[DFT (PBEsol)] B2 YIr in Pm-3m (remark: without LO-TO splitting): highest Γ-point phonon frequency = 150 cm-1
[r2SCAN meta-GGA] trigonal KTm₂PS₂ in P3̄m1, temperature: 300: r2SCAN-BTE phonon thermal conductivity at room temperature, maximised over all directions = 6.81 W/(m K), isotope-pure κph at room temperature, averaged over directions (BTE, r2SCAN) = 5.36 W/(m K), four-phonon scattering fraction for heat-carrying modes at room temperature from the Boltzmann transport equation with r2SCAN = 8 %, phonon MFP at 50% of cumulative κL at room temperature from the Boltzmann transport equation with r2SCAN = 32.2 nm
[r2SCAN meta-GGA] hexagonal CaGaSi in P6̄m2: cell volume per atom = 21.4 Å³/atom
[r2SCAN meta-GGA] cubic Lu₄MgNi in F4̄3m: cell volume per atom = 24.3 Å³/atom
[DFT (PBEsol)] cubic NaLi₂Sb in Fm3̄m, at 5 gigapascals: cell volume per atom = 17.2 Å³/atom
[r2SCAN meta-GGA] RbAuP in Cmce: electronic dielectric constant = 6.74
[r²SCAN+rVV10] orthorhombic BaUOsO₇ in Cmcm: mass density = 8.10 g/cm³, formation energy with respect to competing phases = 73 meV atom⁻¹, energy of cohesion = 6.13 eV/atom
[r²SCAN+rVV10] NaCaSb in Pnma: ε(0) = 15.7
[HSE06 hybrid DFT] monoclinic CsBaScBr₆ in P2₁: calculated smallest direct gap = 4.66 eV
[r²SCAN+rVV10] tetragonal LaMnNiP₂ in P4/nmm: largest site-resolved magnetic moment = 3.45 μ_B, magnetisation μ0M = 0.00 T, magnitude of the spin polarization at the Fermi level = 0.0 %, E(lowest non-FM order) − E(FM) = -221 meV per magnetic atom
[r2SCAN meta-GGA] hexagonal Zn₂GeMo₂O₈ in P6₃cm: cell volume per atom = 10.8 Å³/atom
[r2SCAN meta-GGA] monoclinic NaGa₂H₇ in C2/c: enthalpy of formation = -0.04 eV/atom
[DFT (PBEsol)] tetragonal GaAl₂PAs₂ in I4̄m2: bulk elastic modulus = 76 GPa
[SCAN] trigonal ordered In₀.₅Ga₀.₅Sb in P3m1, superlattice with a 2 + 2 repeat: calculated band gap = 0.00 eV [measured: In0.5Ga0.5Sb (alloy, F-43m): band gap 0.34 eV]
[r2SCAN meta-GGA] RhO2 in P42/mnm: mean density of states in a window of roughly ±0.2 eV centred on EF = 0.604 states/eV per atom, orientationally averaged unscreened plasma frequency = 3.692 eV, basal-plane Drude plasma energy ħω_p = 3.859 eV, unscreened plasma frequency along c = 3.333 eV, ρ0λ averaged over transport directions = 11.15 10⁻¹⁶ Ω m², resistivity–mean free path product in the basal plane = 10.74 10⁻¹⁶ Ω m²
[DFT (PBEsol)] trigonal Zr₂CP in P3̄m1: cell volume per atom = 15.3 Å³/atom
[r2SCAN meta-GGA] tetragonal Ti₂ReCu₂ in I4/mmm: mass density = 9.74 g/cm³, energy of cohesion = 5.27 eV/atom, electronic density of states at the Fermi level N(EF) = 0.41 per eV per atom
[DFT (PBE)] cubic LiCaPtSb in F4̄3m: mass density = 7.75 g/cm³, formation energy with respect to competing phases = 118 meV atom⁻¹, energy of cohesion = 3.70 eV/atom, electronic density of states at the Fermi level N(EF) = 0.04 per eV per atom
[HSE06 hybrid DFT] orthorhombic HgICl in Pmmn: calculated band gap = 1.95 eV
[DFT (PBE)] rocksalt SnSe, -2% isotropic strain within the (001) plane: elastic strain energy = 9.926 meV atom⁻¹, mean in-plane normal stress in the tension-positive convention = -3.032 GPa
[r2SCAN meta-GGA] tetragonal IrCuBe₂ in P4/mmm: formation energy with respect to competing phases = 6 meV atom⁻¹, electronic density of states at the Fermi level N(EF) = 0.24 per eV per atom
[r2SCAN meta-GGA] tetragonal NaFeS₂ in I4̄2d: largest site-resolved magnetic moment = 3.40 μ_B, magnetisation μ0M = 0.00 T, E(lowest non-FM order) − E(FM) = -437 meV per magnetic atom
[r2SCAN meta-GGA] rhombohedral SrTi₂SnO₆ in R3m: r2SCAN-calculated ε_inf = 6.10
[r2SCAN meta-GGA] orthorhombic CuAlTe₂ in Pna2₁: enthalpy of formation = -0.42 eV/atom
[MS2] L12 ScAl₃ in Pm3̄m: calculated band gap = 0.00 eV
[AM05] orthorhombic ordered WGe₀.₆Si₁.₄ in Fmm2 (remark: doubtful: it includes the strain energy of another functional's geometry): enthalpy of formation = -0.32 eV/atom
[r²SCAN+rVV10, averaged at 300 K] half-Heusler ZrIrAs: mean hole effective mass mh* = 0.50 mₑ
[r2SCAN meta-GGA] cubic PaIr₂ in Fd3̄m: mass density = 19.10 g/cm³, formation energy with respect to competing phases = 85 meV atom⁻¹, energy of cohesion = 7.71 eV/atom, electronic density of states at the Fermi level N(EF) = 0.72 per eV per atom
[r2SCAN meta-GGA] monoclinic Li₄CuCl₅ in C2/m: mass density = 2.68 g/cm³, formation energy with respect to competing phases = 45 meV atom⁻¹, energy of cohesion = 3.40 eV/atom
[DFT-LDA] rocksalt KBr in Fm3̄m: calculated Eg^dir = 4.310 eV [measured: band gap 7.5 eV (rock-salt, approximate)]
[PBE+D3(BJ)] Al₂PbGeI₂, two-dimensional crystal, bilayer, parallel stacking, I over I: mean density of states in a window of roughly ±0.2 eV centred on EF = 0.343 states/eV per atom, interlayer binding energy of the bilayer = 0.192 J m⁻²
[DFT (PBE)] orthorhombic LaPdHg₂ in Cmcm: enthalpy of formation = -0.61 eV/atom